Computed values

defect chalcopyrite HgGa2Se4 in I-4 was studied in PET-OMAD-S (machine-learned potential), where its conventional cell volume (Z = 2) equals 354.1 Å³.

NaCaFe6Ti7TaO24 in R3 was studied in r2SCAN+U, where its conventional cell volume (hexagonal axes) equals 1262 Å³, its number of formula units Z equals 3 and its volume per atom equals 10.52 Å³.

Within DFT (r2SCAN), BaAl2Si3O4N4 in Cmc21 is found to have a conventional cell volume (Z = 4) of 736.4 Å³ and a volume per atom of 13.15 Å³.

AlGa₂Sb₃ in P3m1 was studied in r2SCAN+D3(BJ), where its conventional cell volume (12 atoms) equals 343.1 Å³.

RuTa₄S₈ in P-3m1 was studied in PBE+D3(BJ), where its conventional cell volume equals 225.2 Å³, its number of formula units Z equals 1 and its volume per atom equals 17.32 Å³.

HgAcO₆I in P312 was studied in MACE-MPA-0 (machine-learned potential), where its conventional cell volume equals 145.1 Å³ and its number of atoms in the cell equals 9.

Within DFT (r2SCAN), Pd₅Si₂ in C2/c is found to have a conventional cell volume (Z = 4) of 411.6 Å³ and a volume per atom of 14.70 Å³.

rhodochrosite (MnCO₃) was studied in PBEsol+U (remark: not the ground state), where its conventional cell volume (hexagonal axes) equals 307.4 Å³ and its number of atoms in the cell equals 30.

Within DFT (PBEsol), OsCaF₆ in R-3m is found to have a conventional cell volume (hexagonal axes) of 299.3 Å³, a number of formula units Z of 3 and a volume per atom of 12.47 Å³.

Ti₈Sb in R-3 was studied in DFT (r2SCAN), where its conventional cell volume (hexagonal axes) equals 484.9 Å³, its number of atoms in the cell equals 27 and its volume per atom equals 17.96 Å³.

Within DFT (r2SCAN), Pb₆PuCa in Fm-3m is found to have a conventional cell volume of 933.1 Å³ and a number of formula units Z of 4.

Mg3AsH3 in Pm-3m was studied in DFT (PBE), where its conventional cell volume (7 atoms) equals 120.3 Å³.

Within DFT (r2SCAN), LaReO₈S in I-4m2 is found to have a conventional cell volume of 370.3 Å³, a number of formula units Z of 2 and a volume per atom of 16.83 Å³.

MoZr2C2N in P3m1 was studied in PET-OMAD-S (machine-learned potential), where its conventional cell volume (Z = 1) equals 69.25 Å³.

Within DFT (PBEsol), Li₂As in Fm-3m is found to have a conventional cell volume (Z = 4) of 214.3 Å³.

LiFe4B4 in P42/n was studied in DFT (r2SCAN), where its conventional cell volume (Z = 2) equals 179.5 Å³.